At the r2SCAN+D3(BJ) level, a sheet of Ta₃Te₂ (I4/mmm) (layer count 2) shows a density of states within about 0.2 eV of the Fermi energy of 0.453 states/eV per atom. According to HSE06, SnGeCSi5 (P222) (-1.5% uniaxial strain along [001]) has a density of states within about 0.2 eV of the Fermi energy of 0.048 states/eV per atom. At the PBEsol level, La₄SiSeS₂ (P2/m) shows a density of states within about 0.2 eV of the Fermi energy of 0.416 states/eV per atom, a Hill shear modulus of 41.10 GPa, an aggregate Young's modulus Y (VRH) of 104.5 GPa, a ν (Hill average) of 0.272, a speed of sound (longitudinal, polycrystalline) of 4.792 km/s and a speed of sound (shear waves, polycrystal) of 2.683 km/s. According to LDA, YSe₂ (P4/nmm) has a density of states within about 0.2 eV of the Fermi energy of 0.159 states/eV per atom. At the HSE12 level, CuBaGe₃ (I4mm) shows a density of states within about 0.2 eV of the Fermi energy of 0.153 states/eV per atom. At the PBEsol level, PdPtHf₂ (Cmmm) (remark: doubtful: it relaxed to a cell whose proportions differ from the given one's by over 8%) shows a density of states within about 0.2 eV of the Fermi energy of 0.881 states/eV per atom, a mean Fermi speed of 5.346 10⁵ m/s, a Hill shear modulus of 29.29 GPa, an aggregate Young's modulus Y (VRH) of 83.45 GPa, a ν (Hill average) of 0.425 and a speed of sound (longitudinal, polycrystalline) of 3.805 km/s. At the optB88-vdW level, Ga2Al2N3As (Pmm2) shows a density of states within about 0.2 eV of the Fermi energy of 0.107 states/eV per atom. According to PBEsol, the (110) surface of La4AgAl (P4/mmm) (10.9 Å film) has a density of states within about 0.2 eV of the Fermi energy of 1.282 states/eV per atom. At the vdW-DF-cx level, CuInSn2O6 (R3) (+2% uniaxial strain along [11-20], other dimensions held) (remark: doubtful: the average over energy may be far from the value at the Fermi level itself, and can even change the other way) shows a density of states within about 0.2 eV of the Fermi energy of 0.715 states/eV per atom. According to LDA, Pb2Si2CGe3 (Cmm2) has a density of states within about 0.2 eV of the Fermi energy of 0.380 states/eV per atom. At the PBEsol level, a (010)-oriented PdIrLa₂ surface (P2₁/m) (slab thickness = 6.5 Å) shows a density of states within about 0.2 eV of the Fermi energy of 0.803 states/eV per atom. At the v2-sregTM level, AlGaHf (Pmma) shows a density of states within about 0.2 eV of the Fermi energy of 0.422 states/eV per atom. At the MN12-SX level, Cr₂Ta (Fd3̄m) shows a density of states within about 0.2 eV of the Fermi energy of 0.483 states/eV per atom. At the LDA level, zeta′-SnAu₅ (+1.5% shear, axes [0001] and [11̄00]) shows a density of states within about 0.2 eV of the Fermi energy of 0.284 states/eV per atom. At the WC level, AlCd₄ (Immm) (remark: doubtful) shows a density of states within about 0.2 eV of the Fermi energy of 0.327 states/eV per atom. According to MS2, ScPdGa5 (P4/mmm) has a density of states within about 0.2 eV of the Fermi energy of 0.334 states/eV per atom. At the HSE06 level, BaCa2Al (P4/mmm) (on the lattice of BaCa2Mg) (remark: doubtful) shows a density of states within about 0.2 eV of the Fermi energy of 0.967 states/eV per atom. At the HSE06 level, Ga₂Tl (I4/mmm) (remark: doubtful: it relaxed to a cell whose proportions differ from the given one's by over 8%) shows a density of states within about 0.2 eV of the Fermi energy of 0.434 states/eV per atom, a mean Fermi speed of 10.53 10⁵ m/s, a single-crystal elastic constant C11 of 30.54 GPa, a single-crystal elastic constant C12 of 45.80 GPa, a single-crystal elastic constant C13 of 40.80 GPa and a single-crystal elastic constant C33 of 39.18 GPa. According to PBEsol, TaMoWC₃ (P6̄) (with the lattice vectors of WMoCrC₃) has a density of states within about 0.2 eV of the Fermi energy of 0.325 states/eV per atom. At the r²SCAN level, the (110) surface of Rh5Zn4Si (P4/mmm) (4.2 Å film) (remark: doubtful) shows a density of states within about 0.2 eV of the Fermi energy of 0.910 states/eV per atom. At the mBEEF level, ZnAuSr₂ (P2₁/m) shows a density of states within about 0.2 eV of the Fermi energy of 0.698 states/eV per atom. At the PBEsol level, GaRhRuSc (F4̄3m) shows a density of states within about 0.2 eV of the Fermi energy of 0.690 states/eV per atom and a mean Fermi speed of 4.086 10⁵ m/s. According to WC, Ti2WIn (P4/mmm) (+1% uniaxial strain along [110]) has a density of states within about 0.2 eV of the Fermi energy of 0.665 states/eV per atom and a mean Fermi speed of 3.308 10⁵ m/s. At the r2SCAN-L level, AlV (Cmmm) shows a density of states within about 0.2 eV of the Fermi energy of 0.606 states/eV per atom and a mean Fermi speed of 3.729 10⁵ m/s. At the r²SCAN level, GaTi₂Ge₃ (Amm2) shows a density of states within about 0.2 eV of the Fermi energy of 0.306 states/eV per atom. According to HSE12s, In₂PdIrMg₄ (P6̄m2) has a density of states within about 0.2 eV of the Fermi energy of 0.438 states/eV per atom. At the rSCAN level, Pt₂B (Pnnm) shows a density of states within about 0.2 eV of the Fermi energy of 0.215 states/eV per atom. At the HSE06 level, Pt₅Ta (Cmmm) shows a density of states within about 0.2 eV of the Fermi energy of 0.546 states/eV per atom. According to PBEsol, NiPd₃Ti₂Ge₃ (Amm2) ((001) plane strained biaxially by -1.5%) has a density of states within about 0.2 eV of the Fermi energy of 0.934 states/eV per atom, a strain-induced change in total energy of 5.614 meV atom⁻¹ and an average in-plane stress (tensile positive) of -3.784 GPa. According to r²SCAN, ZnSr₂ (I4/mmm) (remark: doubtful) has a density of states within about 0.2 eV of the Fermi energy of 0.838 states/eV per atom and a mean Fermi speed of 4.143 10⁵ m/s. According to HSE06, SnNi₄Pt₃ (C2/m) has a density of states within about 0.2 eV of the Fermi energy of 0.690 states/eV per atom. At the PBEsol+U+SOC level, SnPdY (P6̄2m) shows a density of states within about 0.2 eV of the Fermi energy of 0.361 states/eV per atom.